First-principles data

MgFeF₄ (P1̄) by r2SCAN+U => minimum Mg–F interatomic distance 1.90 Å, minimum Fe–F interatomic distance 1.93 Å